Task: estimate the r2SCAN+rVV10 with HSE06 band edges result for AlF3 (0001) on a PbO (100) substrate.
Answer: valence offset (film less substrate) -8.96 eV and conduction offset (film less substrate) -1.12 eV

Q: What does r²SCAN give for GdCu4Tl in No. 216?
A: The field gradient Vzz (Gd) is -0.03 ×10²¹ V/m², the field gradient Vzz (Cu) is -5.65 ×10²¹ V/m², the field gradient's asymmetry (Cu) is 0.00, the quadrupole coupling size (Cu) is 30.1 MHz, the highest NQR line (Cu) is 15.0 MHz and the field gradient Vzz (Tl) is -0.24 ×10²¹ V/m².